When the (010) surface of ScGa2 (Cmmm) is calculated with RPBE, the non-dissociative H2O adsorption energy with the RPBE functional is -0.55 eV.